{"compound": "Y2PdCu2", "space_group": "C2/m, #12", "method": "r2SCAN meta-GGA", "hull distance [meV per atom]": 55, "cohesive energy [eV atom⁻¹]": 4.49, "Fermi-level density of states [per eV per atom]": 0.62, "band-structure Sommerfeld coefficient γ_band [mJ/(mol K²)]": 7.30, "mass density [g/cm3]": 6.82}
{"compound": "Hf2Rh9Sn", "space_group": "P4/mmm, #123", "method": "r2SCAN meta-GGA", "hull distance [meV per atom]": 2, "cohesive energy [eV atom⁻¹]": 6.03, "Fermi-level density of states [per eV per atom]": 0.73, "band-structure Sommerfeld coefficient γ_band [mJ/(mol K²)]": 20.6, "mass density [g/cm3]": 12.89, "formation energy with SOC [eV atom⁻¹]": -0.612}
{"compound": "Rb2CmBr6", "space_group": "P-3m1, #164", "method": "r2SCAN+rVV10", "hull distance [meV per atom]": 111, "cohesive energy [eV atom⁻¹]": 3.38, "Fermi-level density of states [per eV per atom]": 0.67, "band-structure Sommerfeld coefficient γ_band [×10⁻⁴ k_B/K per atom]": 1.91, "mass density [g/cm3]": 4.84, "total moment μ_tot [μB per formula unit]": 6}
{"compound": "Ba4LaBi3O12", "space_group": "Im-3m, #229", "method": "r2SCAN meta-GGA", "hull distance [meV per atom]": 68, "cohesive energy [eV atom⁻¹]": 4.88, "Fermi-level density of states [per eV per atom]": 0.18, "band-structure Sommerfeld coefficient γ_band [mJ/(mol K²)]": 8.4, "mass density [g/cm3]": 7.33, "formation energy with SOC [eV atom⁻¹]": -2.158}
{"compound": "Mg2InBi", "space_group": "P21/m, #11", "method": "r2SCAN+rVV10", "hull distance [meV per atom]": 92, "cohesive energy [eV atom⁻¹]": 2.35, "Fermi-level density of states [per eV per atom]": 0.28, "band-structure Sommerfeld coefficient γ_band [mJ/(mol K²)]": 2.60, "mass density [g/cm3]": 6.12, "formation energy with SOC [eV atom⁻¹]": -0.131}
{"compound": "EuNi2Ge2", "space_group": "I4/mmm, #139", "method": "r2SCAN meta-GGA", "hull distance [meV per atom]": 0.0, "cohesive energy [eV atom⁻¹]": 4.45, "Fermi-level density of states [per eV per atom]": 0.84, "band-structure Sommerfeld coefficient γ_band [mJ/(mol K²)]": 9.95, "mass density [g/cm3]": 8.16}
{"compound": "LaPd3P2", "space_group": "C2/m, #12", "method": "r2SCAN meta-GGA", "hull distance [meV per atom]": 20, "cohesive energy [eV atom⁻¹]": 4.83, "Fermi-level density of states [per eV per atom]": 0.42, "band-structure Sommerfeld coefficient γ_band [mJ/(mol K²)]": 6.00, "mass density [g/cm3]": 8.31}
{"compound": "La2Pd4In5", "space_group": "Fmmm", "method": "r2SCAN meta-GGA", "hull distance [meV per atom]": 86, "cohesive energy [eV atom⁻¹]": 3.97, "Fermi-level density of states [per eV per atom]": 0.38, "band-structure Sommerfeld coefficient γ_band [mJ/(mol K²)]": 9.8, "mass density [g/cm3]": 8.45}
{"compound": "Rb2Tl3OsO6", "space_group": "C2/m, #12", "method": "r2SCAN meta-GGA", "hull distance [meV per atom]": 36, "cohesive energy [eV atom⁻¹]": 3.91, "Fermi-level density of states [per eV per atom]": 0.22, "band-structure Sommerfeld coefficient γ_band [mJ/(mol K²)]": 6.1, "mass density [g/cm3]": 7.91, "formation energy with SOC [eV atom⁻¹]": -1.140}
{"compound": "SrCu2ZnAl", "space_group": "Imm2, #44", "method": "r2SCAN meta-GGA", "hull distance [meV per atom]": 116, "cohesive energy [eV atom⁻¹]": 3.08, "Fermi-level density of states [per eV per atom]": 0.39, "band-structure Sommerfeld coefficient γ_band [mJ/(mol K²)]": 4.55, "mass density [g/cm3]": 5.39}
{"compound": "LaCoPdSi2", "space_group": "I-4m2, #119", "method": "r2SCAN meta-GGA", "hull distance [meV per atom]": 15, "cohesive energy [eV atom⁻¹]": 5.21, "Fermi-level density of states [per eV per atom]": 0.40, "band-structure Sommerfeld coefficient γ_band [mJ/(mol K²)]": 4.75, "mass density [g/cm3]": 6.87}
{"compound": "Ti6C5O", "space_group": "C2/m", "method": "r2SCAN meta-GGA", "hull distance [meV per atom]": 0.0, "cohesive energy [eV atom⁻¹]": 7.09, "Fermi-level density of states [per eV per atom]": 0.26, "band-structure Sommerfeld coefficient γ_band [mJ/(mol K²)]": 7.3, "mass density [g/cm3]": 5.00}
{"compound": "HfZrNi", "space_group": "Ima2, #46", "method": "r2SCAN meta-GGA", "hull distance [meV per atom]": 26, "cohesive energy [eV atom⁻¹]": 5.88, "Fermi-level density of states [per eV per atom]": 0.86, "band-structure Sommerfeld coefficient γ_band [mJ/(mol K²)]": 6.06, "mass density [g/cm3]": 10.09, "formation energy with SOC [eV atom⁻¹]": -0.313}
{"compound": "Ni12GaAs3", "space_group": "P4/mmm, #123", "method": "r2SCAN meta-GGA", "hull distance [meV per atom]": 48, "cohesive energy [eV atom⁻¹]": 4.38, "Fermi-level density of states [per eV per atom]": 0.60, "band-structure Sommerfeld coefficient γ_band [mJ/(mol K²)]": 22.7, "mass density [g/cm3]": 9.30}
{"compound": "Na2CrVN4", "space_group": "I-4, #82", "method": "r2SCAN meta-GGA", "hull distance [meV per atom]": 64, "cohesive energy [eV atom⁻¹]": 4.36, "Fermi-level density of states [per eV per atom]": 0.19, "band-structure Sommerfeld coefficient γ_band [mJ/(mol K²)]": 3.60, "mass density [g/cm3]": 3.19}
{"compound": "cubic SrFeO3", "measured": "density = 5.488 g/cm³ (perovskite, from unit-cell volume)", "method": "r2SCAN+U", "hull distance [meV per atom]": 0.0, "Fermi-level density of states [per eV per atom]": 0.11, "band-structure Sommerfeld coefficient γ_band [mJ/(mol K²)]": 1.25, "mass density [g/cm3]": 5.57}